DFT (r2SCAN) predicts that Ge₂Hf₂Sc [P4/mbm, No. 127] has a mean Bader basin volume (Sc) of 12.0 Å³, a mean Bader basin volume (Hf) of 17.8 Å³ and a mean Bader basin volume (Ge) of 23.8 Å³. DFT (r2SCAN) predicts that Ag₂Pd₅ [R3̄m, No. 166] has a mean Bader basin volume (Pd) of 15.8 Å³ and a mean Bader basin volume (Ag) of 15.3 Å³. r2SCAN+rVV10 gives K₂PaSe₄U [P2/m, No. 10] a mean Bader basin volume (K) of 21.1 Å³, a mean Bader basin volume (Pa) of 22.7 Å³, a mean Bader basin volume (U) of 22.9 Å³ and a mean Bader basin volume (Se) of 36.6 Å³. r2SCAN+rVV10 gives HfSe₆Ta₂ [C2/m, No. 12] a mean Bader basin volume (Hf) of 12.8 Å³, a mean Bader basin volume (Ta) of 13.7 Å³ and a mean Bader basin volume (Se) of 27.9 Å³. DFT (r2SCAN) gives Sc₄Se₂SiTe [P2/m, No. 10] a mean Bader basin volume (Sc) of 11.7 Å³, a mean Bader basin volume (Si) of 31.1 Å³, a mean Bader basin volume (Te) of 35.1 Å³ and a mean Bader basin volume (Se) of 30.6 Å³. DFT (r2SCAN) predicts that CoRu₃ [P6₃/mmc, No. 194] has a mean Bader basin volume (Co) of 10.1 Å³ and a mean Bader basin volume (Ru) of 13.7 Å³. DFT (r2SCAN) predicts that BaPdPt2In4 [R-3m] has a mean Bader basin volume (Ba) of 30.5 Å³, a mean Bader basin volume (Pd) of 17.7 Å³, a mean Bader basin volume (Pt) of 26.3 Å³ and a mean Bader basin volume (In) of 21.6 Å³. DFT (r2SCAN) gives Ba₄GaMg₃ [P4/mmm, No. 123] a mean Bader basin volume (Ba) of 34.7 Å³, a mean Bader basin volume (Mg) of 45.2 Å³ and a mean Bader basin volume (Ga) of 42.1 Å³. r2SCAN+U predicts that CrMg₆O₈ [Fm3̄m, No. 225] has a mean Bader basin volume (Mg) of 4.5 Å³, a mean Bader basin volume (Cr) of 6.5 Å³ and a mean Bader basin volume (O) of 14.2 Å³. r2SCAN+rVV10 gives Ca2NiIr [R3m] a mean Bader basin volume (Ca) of 25.5 Å³, a mean Bader basin volume (Ni) of 20.4 Å³ and a mean Bader basin volume (Ir) of 34.6 Å³. DFT (r2SCAN) predicts that Y2NiIr3Si4 [P-4m2] has a mean Bader basin volume (Y) of 14.3 Å³, a mean Bader basin volume (Ni) of 13.8 Å³, a mean Bader basin volume (Ir) of 25.0 Å³ and a mean Bader basin volume (Si) of 11.3 Å³. DFT (r2SCAN) predicts that Rh₄SnZn₃ [P4/mmm, No. 123] has a mean Bader basin volume (Rh) of 16.6 Å³, a mean Bader basin volume (Zn) of 10.7 Å³ and a mean Bader basin volume (Sn) of 14.1 Å³. DFT (r2SCAN) predicts that Cu₃Hf₂In₂Ni [P3m1, No. 156] has a mean Bader basin volume (Hf) of 14.8 Å³, a mean Bader basin volume (Ni) of 15.6 Å³, a mean Bader basin volume (Cu) of 15.3 Å³ and a mean Bader basin volume (In) of 19.2 Å³. DFT (r2SCAN) predicts that GeS₂SiY₄ [I4̄m2, No. 119] has a mean Bader basin volume (Y) of 15.7 Å³, a mean Bader basin volume (Ge) of 33.6 Å³, a mean Bader basin volume (Si) of 33.6 Å³ and a mean Bader basin volume (S) of 28.4 Å³. DFT (r2SCAN) predicts that ZrPt2 [I4/mmm] has a mean Bader basin volume (Zr) of 12.0 Å³ and a mean Bader basin volume (Pt) of 20.2 Å³. DFT (r2SCAN) predicts that Li2Ag2Au2InAl [P-4m2] has a mean Bader basin volume (Li) of 3.4 Å³, a mean Bader basin volume (Ag) of 21.2 Å³, a mean Bader basin volume (Au) of 27.3 Å³, a mean Bader basin volume (In) of 19.5 Å³ and a mean Bader basin volume (Al) of 8.2 Å³.